formula  space group  method  unit cell volume (10 atoms) [Å³]
Y2Ni3RhAs4  P-4m2  r2SCAN meta-GGA  163.3